{"formula": "Mo2SSeTe2", "sg": "R3m, rhombohedral", "case": "(0001) in-plane biaxial strain of +2.4%, no out-of-plane cell relaxation", "xc": "HSE06", "computed VBM–CBM gap [eV]": 0.52}
{"formula": "rock-salt ZrS", "sg": "Fm-3m", "measured": "band gap 0 eV (NaCl type, a metal, no gap)", "xc": "PBEsol", "computed VBM–CBM gap [eV]": 0.00}
{"formula": "Zr2TiCo2Si3", "sg": "Cmc21, orthorhombic", "xc": "r2SCAN", "computed VBM–CBM gap [eV]": 0.00}
{"formula": "brenkite (Ca2(CO3)F2)", "xc": "GW (G₀W₀@r2SCAN)", "computed VBM–CBM gap [eV]": 9.38}